First-principles data

| formula | space group | method | volume of the unit cell (Z = 4) [Å³] |
|---|---|---|---|
| IrSr3Ge3 | No. 63 | DFT-r2SCAN | 694.7 |